DFT results

| formula | space group | system | theory | antisite pair formation energy (nearby sites) [eV] |
|---|---|---|---|---|
| double perovskite Sr$_{2}$DyNbO$_{6}$ | - | Dy–Sr antisite pair, charge: 0 | DFT-r2SCAN | 1.51 |
| zinc-blende BeSe | F-43m | Be and Se on each other's sites, charge: 0 | DFT-r2SCAN | 9.03 |